compound  symmetry  method  cell volume V [Å³]  number of atoms in the cell
NaLa3In2Se8  I-42d  r²SCAN  3222  112